At the DFT (LDA) level, intermetallic CuGaSn (space group No. 69) (remark: doubtful: it includes the strain energy of another functional's geometry) shows a formation energy of 0.02 eV/atom.
According to r2SCAN+U, the radium yttrium manganese oxide RaY2Mn2O7 (space group No. 139) has a formation energy of -2.95 eV/atom.
At the PET-OMAD-S (machine-learned potential) level, the sodium zinc aluminum selenide NaZn2AlSe4 (space group No. 39) shows a formation energy of -0.77 eV/atom.
According to rVV10, ordered PbSnSe0.5STe0.5 (space group No. 38) has a formation energy of -0.51 eV/atom.
At the DFT-r2SCAN level, intermetallic Ba4Cd (space group No. 87) shows a formation energy of -0.15 eV/atom.
At the DFT-r2SCAN level, the copper aluminum oxide CuAl2O4 (space group No. 8) shows a formation energy of -2.51 eV/atom. Experimentally, CuAl2O4 (Fd-3m) has a formation enthalpy of -1823 kJ/mol, or -2.6984 eV/atom (298 K).
At the HSE06+D3 level, the cesium chloride CsCl3 (space group No. 166) shows a formation energy of -1.25 eV/atom.
At the r2SCAN+rVV10 level, Mn6SnPo4 (space group I4/mmm) shows a formation energy of -0.22 eV/atom.
According to DFT-r2SCAN, the scandium zirconium nitride Sc2ZrN3 (space group No. 164) has a formation energy of -2.13 eV/atom.
At the DFT-HSE06 level, Br9 Cs3 Sb2 (space group No. 164) shows a formation energy of -1.29 eV/atom.
At the DFT-r2SCAN level, intermetallic HoCo3Ga2 (space group No. 191) shows a formation energy of -0.33 eV/atom.
At the r2SCAN+rVV10 level, C8H14Cu2N6O5 (space group No. 15) shows a formation energy of -0.39 eV/atom.
At the rev-vdW-DF2 level, Bi4SeS2Te3 (space group Pm) shows a formation energy of -0.35 eV/atom.
At the PET-OMAD-S (machine-learned potential) level, ordered HgSn2Se2.5Te0.5 (space group No. 156) shows a formation energy of -0.32 eV/atom.
At the DFT-r2SCAN level, Y2Fe12Co5 (space group R-3m) shows a formation energy of -0.05 eV/atom.
At the DFT-r2SCAN level, B2 C1 U1 (space group No. 166) shows a formation energy of -0.49 eV/atom.